Simulation summary

r2SCAN meta-GGA gives La3Zn4Si2 (C2/m) a ΔE_hull of 21 meV/atom, a crystal binding energy relative to isolated atoms of 3.60 eV per atom, an electronic density of states at the Fermi level N(E_F) of 0.62 per eV per atom, an unrenormalised electronic heat capacity coefficient of 13.23 mJ/(mol K²) and a crystallographic density D_x of 5.92 g/cm3. r2SCAN meta-GGA predicts that Mg2NiGa8 (P4/mmm, tetragonal) has a ΔE_hull of 77 meV/atom, a crystal binding energy relative to isolated atoms of 2.91 eV per atom, an electronic density of states at the Fermi level N(E_F) of 0.32 per eV per atom, an unrenormalised electronic heat capacity coefficient of 8.1 mJ/(mol K²) and a crystallographic density D_x of 5.99 g/cm3. r2SCAN meta-GGA gives Li2Pd3Ag4 (C2/m, monoclinic) a ΔE_hull of 22 meV/atom, a crystal binding energy relative to isolated atoms of 3.19 eV per atom, an electronic density of states at the Fermi level N(E_F) of 0.30 per eV per atom, an unrenormalised electronic heat capacity coefficient of 6.39 mJ/(mol K²) and a crystallographic density D_x of 9.03 g/cm3. r2SCAN meta-GGA predicts that HfTi2C2 (R-3m) has a ΔE_hull of 71 meV/atom, a crystal binding energy relative to isolated atoms of 7.03 eV per atom, an electronic density of states at the Fermi level N(E_F) of 0.55 per eV per atom, an unrenormalised electronic heat capacity coefficient of 6.55 mJ/(mol K²), a crystallographic density D_x of 7.53 g/cm3 and a formation enthalpy with spin-orbit coupling of -0.841 eV per atom. r2SCAN meta-GGA predicts that CaLa3C (P2_1/c, monoclinic) has a ΔE_hull of 56 meV/atom, a crystal binding energy relative to isolated atoms of 4.38 eV per atom, an electronic density of states at the Fermi level N(E_F) of 0.65 per eV per atom, an unrenormalised electronic heat capacity coefficient of 7.60 mJ/(mol K²) and a crystallographic density D_x of 4.65 g/cm3. r2SCAN meta-GGA gives TaFeAs (Pnma, orthorhombic) a ΔE_hull of 160 meV/atom, an electronic density of states at the Fermi level N(E_F) of 0.54 per eV per atom, an unrenormalised electronic heat capacity coefficient of 3.84 mJ/(mol K²), a crystallographic density D_x of 12.39 g/cm3 and a formation enthalpy with spin-orbit coupling of -0.262 eV per atom. r2SCAN meta-GGA predicts that Sc8C3O (R-3m, rhombohedral) has a ΔE_hull of 8 meV/atom, a crystal binding energy relative to isolated atoms of 5.82 eV per atom, an electronic density of states at the Fermi level N(E_F) of 0.49 per eV per atom, an unrenormalised electronic heat capacity coefficient of 13.9 mJ/(mol K²) and a crystallographic density D_x of 3.36 g/cm3. r2SCAN meta-GGA gives SrScPt2 (R-3m) a ΔE_hull of 106 meV/atom, a crystal binding energy relative to isolated atoms of 5.30 eV per atom, an electronic density of states at the Fermi level N(E_F) of 0.49 per eV per atom, an unrenormalised electronic heat capacity coefficient of 4.56 mJ/(mol K²), a crystallographic density D_x of 9.15 g/cm3 and a formation enthalpy with spin-orbit coupling of -0.956 eV per atom.